* CdFeF4 (P2/c): r2SCAN+U cell volume (12 atoms) 150.4 Å³
* ordered PbSnS₁.₅Se₀.₅ (R3̄m): PBEsol unit cell volume (hexagonal axes) 607.8 Å³, number of atoms in the cell 24
* Li₂O₆PbTe (R3̄): r2SCAN+rVV10 volume of the unit cell (hexagonal axes, Z = 3) 331.8 Å³
* Ni2Cu3Zn2 (P-1): r2SCAN unit cell volume 80.99 Å³, number of formula units Z 1, volume per atom 11.57 Å³
* CaP₂Zr (R3̄m): r2SCAN+SOC unit-cell volume (hexagonal axes) 255.6 Å³, number of formula units Z 3
* Fe₅Ni (Cmmm): SevenNet-l3i5 (machine-learned potential) unit cell volume 140.4 Å³, number of formula units Z 2
* Cd₇S₅SeTe (R3m): PET-OMat-S (machine-learned potential) unit cell volume (hexagonal axes) 1176 Å³, number of atoms in the cell 42
* face-centered cubic yttrium: MACE-MPA-0 (machine-learned potential) unit cell volume 129.6 Å³, number of atoms in the cell 4, volume per atom 32.41 Å³
* cadmium difluoride (P4₂/mnm): PBE+U cell volume V (Z = 2) 96.82 Å³
* ZnGa2S4 (P-3m1): HSE06+D3 volume of the conventional unit cell 275.7 Å³, number of atoms in the cell 14
* CrFeV (P4/nmm): PBEsol cell volume 68.90 Å³, number of atoms in the cell 6, volume per atom 11.48 Å³
* ReSiZr (Pnma): r2SCAN unit cell volume 194.2 Å³, number of formula units Z 4, volume per atom 16.18 Å³
* ordered AlP₀.₈Sb₀.₂ (Cm): PBEsol cell volume V (20 atoms) 438.8 Å³
* F₆LiNaSi (P312): HSE06 cell volume V 103.7 Å³, number of atoms in the cell 9, volume per atom 11.52 Å³
* MgSc₃SnZr₃ (Pm): HISS cell volume V 183.8 Å³, number of formula units Z 1
* LiCl (F-43m): r2SCAN unit cell volume (8 atoms) 161.5 Å³
* ordered In₀.₇₅Ga₀.₂₅As₀.₅Sb₀.₅ (Fmm2): r2SCAN volume of the unit cell (32 atoms) 965.6 Å³
* Ge₂N₃Na (Cm): r2SCAN unit cell volume (36 atoms) 438.8 Å³
* Ca₂N₃Ta (C2/c): HSEsol+SOC cell volume 359.2 Å³, number of atoms in the cell 24, volume per atom 14.97 Å³
* CsO₄Rb₂Re (I4̄): HSE06 volume of the conventional unit cell 362.6 Å³, number of formula units Z 2, volume per atom 22.66 Å³
* F₆NaNp (Fm3̄m): r2SCAN unit-cell volume 655.4 Å³, number of atoms in the cell 32
* EuY2Se4 (Pnma): PBE+U volume of the unit cell 782.0 Å³, number of formula units Z 4
* AlMoRh₂ (P4/mmm): PBEsol volume of the unit cell (Z = 1) 54.79 Å³
* CsN₂Nb (Fd3̄m): r2SCAN unit cell volume (32 atoms) 703.4 Å³, volume per atom 21.98 Å³
* BaBr₂O₄ (Ccce): r2SCAN+D3(BJ) cell volume 524.5 Å³, number of formula units Z 4
* Sb4TeSe3I4 (P3m1): LDA unit cell volume (Z = 1) 383.6 Å³, volume per atom 31.97 Å³
* Ag6SiO4(SO4) (I41/amd): r2SCAN unit cell volume (Z = 4) 867.8 Å³, volume per atom 13.56 Å³
* LiGaSi2O6 (C2): r2SCAN unit-cell volume 262.2 Å³, number of atoms in the cell 20
* CuN₂Se₂Zr₂ (P2/m): PBEsol cell volume 226.4 Å³, number of atoms in the cell 14, volume per atom 16.17 Å³
* Cs₂F₂O₂Sn (I4/mmm): r2SCAN conventional cell volume 263.1 Å³, number of formula units Z 2
* B₆Ba₂CaO₁₂ (R3̄): r2SCAN+rVV10 cell volume V (hexagonal axes) 765.5 Å³, number of atoms in the cell 63, volume per atom 12.15 Å³
* Cd₃S₄Sb₂Te₂ (R3̄m): rVV10 volume of the unit cell (hexagonal axes, Z = 3) 841.2 Å³